DFT results

1. Nb₈PdSi₂Sb₄ (I4̄2m, No. 121): DFT (r2SCAN) Fermi-level DOS including spin-orbit effects 0.52 per eV per atom
2. Co5Ir (Cmmm): DFT (r2SCAN) Fermi-level DOS including spin-orbit effects 0.76 per eV per atom, cohesive energy with SOC 4.90 eV atom⁻¹